Ba₂ZnTaO₆ (Fm3̄m), (111)-oriented surface; r2SCAN+rVV10; work function 4.93 eV
swedenborgite (NaBe₄SbO₇), (0001)-oriented surface, Be termination above NaO₃; DFT-r2SCAN; work function 6.18 eV
Hf2GaN (R-3m), (0001) surface, ending in Ga over Hf; DFT-r2SCAN; work function 4.29 eV
ZrW₂B₃ (Cmcm), (113)-oriented surface; DFT-r2SCAN; work function 4.27 eV
Y3Ir (Pnma), (100) surface, 10.7 Å film; DFT-PBEsol; work function 3.20 eV
Au₈AgZn₆, (0001)-oriented film, ≈11-Å-thick layer with the outermost Au substituted by Cu, indices in the ordered crystal's lattice basis; DFT-r2SCAN (remark: doubtful: the k-mesh, or the interpolation on it, may be too coarse); work function 4.55 eV
Sc₆FeTe₂ (P6̄2m), (112̄0)-oriented surface, 2 Sc termination above FeTe₂; DFT-r2SCAN; work function 3.03 eV
Ag₂CuSnSe₄ (I4̄), (001)-oriented surface, a half layer of Se termination above AgCu; r2SCAN+rVV10; work function 5.39 eV